formula; space group; theory; reflectance (450 nm) [%]; reflectance (550 nm) [%]; reflectance (633 nm) [%]; reflectance (650 nm) [%]
TaNbW; Fmm2, no. 42; r2SCAN; 52; 54; 56; 56
Mg3Pt2Al; Fd-3m, no. 227; r2SCAN; 54; 58; 59; 60
Ce3AlC; Pm-3m; r2SCAN; 43; 50; 53; 54
La2Au3InGe4; P-4m2, no. 115; r2SCAN; 56; 56; 56; 56
CaY2Ag3; P4/mmm, no. 123; r2SCAN; 37; 39; 56; 60
CaY2SnN; P4/mmm, no. 123; r2SCAN; 37; 34; 35; 35
La3Ag2Ga9; Immm, no. 71; r2SCAN; 60; 61; 60; 60
Sc2MgZn8; Immm, no. 71; r2SCAN; 61; 61; 66; 67
Sc5ZrPd4; P4/mmm, no. 123; r2SCAN; 37; 50; 60; 61
LaMg2PtAu; I4mm, no. 107; r2SCAN; 46; 65; 65; 63
CaY2Si2; P4/mbm, no. 127; r2SCAN; 45; 45; 47; 47
Mg6Rh2Ag; P42/mnm, no. 136; r2SCAN; 54; 53; 57; 59
Hf3CoCu2Al3; P-62m, no. 189; r2SCAN; 50; 49; 55; 56
Sc4Pt3Zn; R-3m, no. 166; r2SCAN; 24; 42; 58; 60
ZrRuSn; P4/nmm, no. 129; r2SCAN; 46; 49; 44; 43
Zn3Al12Ge; P4/mmm, no. 123; r2SCAN; 89; 88; 86; 85